DFT results

RbCr(PO4)2 (P-3) by r²SCAN+U -> theoretical whole band gap of the insulating spin 2.88 eV
Ba2ZnRuO6 (Fm-3m, No. 225) by r2SCAN -> theoretical whole band gap of the insulating spin 1.25 eV
Y5Ge2O12 (C2/m, No. 12) by r2SCAN -> theoretical whole band gap of the insulating spin 4.91 eV
Ba2NiOsO6 (Fm-3m) by r²SCAN+U -> theoretical whole band gap of the insulating spin 2.12 eV
Rb3Na2AgF9 (C2/m, No. 12) by r2SCAN -> theoretical whole band gap of the insulating spin 0.79 eV
KRa4F10 (I4/m, No. 87) by r2SCAN -> theoretical whole band gap of the insulating spin 7.04 eV
K2CuCoF6 (P4/mmm, No. 123) by r²SCAN+U -> theoretical whole band gap of the insulating spin 3.02 eV
CuZnRhO4 (Imma, No. 74) by r²SCAN+U -> theoretical whole band gap of the insulating spin 1.52 eV